DFT results

## CuTiB (space group No. 164)
r²SCAN results
unit cell volume: 69.19 Å³
number of atoms in the cell: 6

## MgSiP₂ (space group No. 33)
PET-OMAD-S (machine-learned potential) results
volume of the conventional unit cell (16 atoms): 333.6 Å³

## perovskite ZrBaS₃ (space group No. 62)
HSE06+D3 results
unit cell volume: 479.2 Å³
number of formula units Z: 4
volume per atom: 23.96 Å³

## NbO₄Cl (space group No. 1)
r2SCAN+rVV10 results
unit cell volume (6 atoms): 88.74 Å³

## NbAlPb₂O₆ (space group No. 225)
r2SCANh results
unit-cell volume: 479.0 Å³
number of atoms in the cell: 40

## Ag₄Y₃LaTe₈ (space group No. 1)
MACE-MPA-0+D3(BJ) (machine-learned potential) results
unit cell volume (Z = 1): 466.1 Å³

## rock-salt GeS
MACE-MPA-0 (machine-learned potential) results
unit-cell volume (Z = 4): 162.5 Å³
volume per atom: 20.31 Å³

## spinel Cr₂ZnO₄
optB86b-vdW results
cell volume V (Z = 8): 576.8 Å³
volume per atom: 10.30 Å³

## In₂Zn₂LaBa (space group No. 164)
MACE-MPA-0 (machine-learned potential) results
cell volume: 174.1 Å³
number of formula units Z: 1
volume per atom: 29.02 Å³

## Ru₃NiLa₂ (space group No. 166)
r²SCAN results
cell volume V (hexagonal axes, Z = 3): 327.6 Å³

## Cu₄RhW (space group No. 216)
LDA results
cell volume V (24 atoms): 284.5 Å³

## Cu₂CeLa₃O₈ (space group No. 38)
PBEsol results
volume of the conventional unit cell (Z = 2): 380.8 Å³

## FeCo7 (space group P-6m2)
r²SCAN results
unit cell volume: 86.56 Å³
number of formula units Z: 1

## alpha-Zr
LDA results
conventional cell volume (2 atoms): 43.39 Å³

## InGa4N4Sb (space group Imm2)
r²SCAN results
unit cell volume: 294.7 Å³
number of atoms in the cell: 20

## Ba4PCl5 (space group Immm)
vdW-DF-C09 results
cell volume: 686.6 Å³
number of atoms in the cell: 20
volume per atom: 34.33 Å³

## Ga₄GeSi₂As₆Se₃ (space group No. 5)
r²SCAN results
conventional cell volume: 746.2 Å³
number of formula units Z: 2
volume per atom: 23.32 Å³

## Pb2Sn3Te5 (space group R3m)
r²SCAN results
cell volume V (hexagonal axes, Z = 3): 1012 Å³

## CaO₂H₂ (space group No. 59)
PBE results
unit-cell volume (10 atoms): 113.0 Å³

## SbSeI (space group No. 12)
r2SCAN+D4 results
volume of the conventional unit cell (12 atoms): 393.4 Å³

## rutile MgF₂ (space group No. 136)
CHGNet 0.3.0 (machine-learned potential) results
conventional cell volume (Z = 2): 67.82 Å³

## Y3Co3Sn (space group Cmcm)
PBEsol results
unit cell volume: 536.5 Å³
number of formula units Z: 4

## B2 RuTa (space group No. 221)
revPBE results
unit cell volume (2 atoms): 32.33 Å³
volume per atom: 16.17 Å³

## Rb₅Sb₂Br₂ (space group No. 64)
r2SCAN+rVV10 results
cell volume V: 1480 Å³
number of formula units Z: 4